{"formula": "hexagonal CaAgAs", "sg": "P-62m, #189", "case": "conduction electrons", "xc": "r2SCAN + SOC", "remark": "The undoped crystal's own electrons and holes change the coefficient by 10 μV/K or more up to 10¹⁸ per cm³ at 300 K, up to 10¹⁹ at 600 K and up to 10¹⁹ at 900 K, and the second set's often at heavier doping and lower temperature too. Those values, of which some even have their sign reversed, hang on the gap, and on giving electrons and holes the same relaxation time. r2SCAN usually makes a gap too narrow. HSE06 gives these bands a gap of 0.07 eV", "thermoelectric power (TEP) at 900 K with doping of 1e+18 per cubic centimetre [μV K⁻¹]": 22, "thermoelectric power (TEP) at 900 K with doping of 1e+19 per cubic centimetre [μV K⁻¹]": -22, "thermoelectric power (TEP) at 900 K with doping of 1e+20 per cubic centimetre [μV K⁻¹]": -90}
{"formula": "monoclinic YScO2Te", "sg": "P2_1/m, #11", "case": "conduction electrons", "xc": "HSE06 + SOC", "thermoelectric power (TEP) at 900 K with doping of 1e+18 per cubic centimetre [μV K⁻¹]": -653, "thermoelectric power (TEP) at 900 K with doping of 1e+19 per cubic centimetre [μV K⁻¹]": -456, "thermoelectric power (TEP) at 900 K with doping of 1e+20 per cubic centimetre [μV K⁻¹]": -263, "thermoelectric power (TEP) at 900 K with doping of 1e+21 per cubic centimetre [μV K⁻¹]": -108}
{"formula": "cubic Sc3GaC", "sg": "Pm-3m, #221", "case": "conduction electrons", "xc": "HSE06 + SOC", "thermoelectric power (TEP) at 900 K with doping of 1e+18 per cubic centimetre [μV K⁻¹]": -11, "thermoelectric power (TEP) at 900 K with doping of 1e+19 per cubic centimetre [μV K⁻¹]": -13, "thermoelectric power (TEP) at 900 K with doping of 1e+20 per cubic centimetre [μV K⁻¹]": -33, "thermoelectric power (TEP) at 900 K with doping of 1e+21 per cubic centimetre [μV K⁻¹]": -83}
{"formula": "gamma-magnesium orthogermanate", "case": "conduction electrons", "xc": "HSE06 + SOC", "thermoelectric power (TEP) at 900 K with doping of 1e+18 per cubic centimetre [μV K⁻¹]": -501, "thermoelectric power (TEP) at 900 K with doping of 1e+19 per cubic centimetre [μV K⁻¹]": -306, "thermoelectric power (TEP) at 900 K with doping of 1e+20 per cubic centimetre [μV K⁻¹]": -131}
{"formula": "tetragonal Tl2CdSnTe4", "sg": "I-42m, #121", "case": "conduction electrons", "xc": "r2SCAN + SOC", "remark": "The undoped crystal's own electrons and holes change the coefficient by 10 μV/K or more up to 10¹⁸ per cm³ at 600 K and up to 10¹⁹ at 900 K, and the second set's often at heavier doping and lower temperature too. Those values hang on the gap, and on giving electrons and holes the same relaxation time. r2SCAN usually makes a gap too narrow. HSE06 gives these bands a gap of 0.68 eV", "thermoelectric power (TEP) at 900 K with doping of 1e+18 per cubic centimetre [μV K⁻¹]": -187, "thermoelectric power (TEP) at 900 K with doping of 1e+19 per cubic centimetre [μV K⁻¹]": -358, "thermoelectric power (TEP) at 900 K with doping of 1e+20 per cubic centimetre [μV K⁻¹]": -239, "thermoelectric power (TEP) at 900 K with doping of 1e+21 per cubic centimetre [μV K⁻¹]": -89}
{"formula": "stibiocolumbite (NbSbO4)", "case": "conduction electrons", "xc": "r2SCAN + SOC", "thermoelectric power (TEP) at 900 K with doping of 1e+18 per cubic centimetre [μV K⁻¹]": -831, "thermoelectric power (TEP) at 900 K with doping of 1e+19 per cubic centimetre [μV K⁻¹]": -633, "thermoelectric power (TEP) at 900 K with doping of 1e+20 per cubic centimetre [μV K⁻¹]": -434, "thermoelectric power (TEP) at 900 K with doping of 1e+21 per cubic centimetre [μV K⁻¹]": -236}
{"formula": "LaPO4", "sg": "P21/c", "case": "holes", "xc": "HSE06 + SOC", "thermoelectric power (TEP) at 900 K with doping of 1e+18 per cubic centimetre [μV K⁻¹]": 806, "thermoelectric power (TEP) at 900 K with doping of 1e+19 per cubic centimetre [μV K⁻¹]": 608, "thermoelectric power (TEP) at 900 K with doping of 1e+20 per cubic centimetre [μV K⁻¹]": 410, "thermoelectric power (TEP) at 900 K with doping of 1e+21 per cubic centimetre [μV K⁻¹]": 215}
{"formula": "tetragonal barium calcium tungstate (Ba2CaWO6)", "sg": "I4/m, #87", "case": "conduction electrons", "xc": "HSE06 + SOC", "thermoelectric power (TEP) at 900 K with doping of 1e+18 per cubic centimetre [μV K⁻¹]": -740, "thermoelectric power (TEP) at 900 K with doping of 1e+19 per cubic centimetre [μV K⁻¹]": -542, "thermoelectric power (TEP) at 900 K with doping of 1e+20 per cubic centimetre [μV K⁻¹]": -345, "thermoelectric power (TEP) at 900 K with doping of 1e+21 per cubic centimetre [μV K⁻¹]": -161}
{"formula": "rhombohedral RbZn2(BO3)Cl2", "sg": "R32, #155", "case": "conduction electrons", "xc": "r2SCAN + SOC", "thermoelectric power (TEP) at 900 K with doping of 1e+18 per cubic centimetre [μV K⁻¹]": -547, "thermoelectric power (TEP) at 900 K with doping of 1e+19 per cubic centimetre [μV K⁻¹]": -350, "thermoelectric power (TEP) at 900 K with doping of 1e+20 per cubic centimetre [μV K⁻¹]": -166}
{"formula": "monoclinic CaRhF5", "sg": "C2/c, #15", "case": "conduction electrons", "xc": "r2SCAN + SOC", "remark": "The undoped crystal's own electrons and holes change the coefficient by 10 μV/K or more up to 10¹⁸ per cm³ at 900 K, and the second set's often at heavier doping and lower temperature too. Those values hang on the gap, and on giving electrons and holes the same relaxation time. r2SCAN usually makes a gap too narrow. HSE06 gives these bands a gap of 3.11 eV", "thermoelectric power (TEP) at 900 K with doping of 1e+18 per cubic centimetre [μV K⁻¹]": -715, "thermoelectric power (TEP) at 900 K with doping of 1e+19 per cubic centimetre [μV K⁻¹]": -594, "thermoelectric power (TEP) at 900 K with doping of 1e+20 per cubic centimetre [μV K⁻¹]": -396, "thermoelectric power (TEP) at 900 K with doping of 1e+21 per cubic centimetre [μV K⁻¹]": -194}
{"formula": "orthorhombic silver tantalate", "case": "conduction electrons", "xc": "HSE06 + SOC", "thermoelectric power (TEP) at 900 K with doping of 1e+18 per cubic centimetre [μV K⁻¹]": -717, "thermoelectric power (TEP) at 900 K with doping of 1e+19 per cubic centimetre [μV K⁻¹]": -519, "thermoelectric power (TEP) at 900 K with doping of 1e+20 per cubic centimetre [μV K⁻¹]": -324, "thermoelectric power (TEP) at 900 K with doping of 1e+21 per cubic centimetre [μV K⁻¹]": -143}
{"formula": "monoclinic Na6Ge2S7", "sg": "C2/c, #15", "case": "conduction electrons", "xc": "r2SCAN + SOC", "thermoelectric power (TEP) at 900 K with doping of 1e+18 per cubic centimetre [μV K⁻¹]": -549, "thermoelectric power (TEP) at 900 K with doping of 1e+19 per cubic centimetre [μV K⁻¹]": -353, "thermoelectric power (TEP) at 900 K with doping of 1e+20 per cubic centimetre [μV K⁻¹]": -168}